Within vdW-DF3-opt2, rock-salt InN (Fm-3m) is found to have a unit-cell volume (8 atoms) of 102.0 Å³.
Within GAM, HfNbZn6 (P4/mmm) is found to have a unit-cell volume of 129.6 Å³ and a number of formula units Z of 1.
Within r2SCAN meta-GGA, LaMg4Cu (Pmma) is found to have a unit-cell volume (Z = 2) of 281.4 Å³ and a volume per atom of 23.45 Å³.
ScAg2Ga2 (I4/mmm) was studied in mBEEF (remark: doubtful: it relaxed to a cell whose proportions differ from the given one's by over 8%), where its unit-cell volume equals 185.1 Å³ and its number of atoms in the cell equals 10.
Within r2SCAN meta-GGA, SrIr2ZnIn2 (P6/mmm) is found to have a unit-cell volume of 367.4 Å³ and a number of atoms in the cell of 18.
Within GGA-PBEsol, Be3PBi (Pmm2) is found to have a unit-cell volume of 80.77 Å³ and a number of atoms in the cell of 5.
Within r2SCAN+rVV10, KLiCdTe2 (Cmc2_1) is found to have a unit-cell volume (Z = 4) of 612.6 Å³.
Within GGA-PBEsol, PbGe4O9 (lead tetragermanate) (P-6c2) is found to have a unit-cell volume of 385.8 Å³ and a number of formula units Z of 2.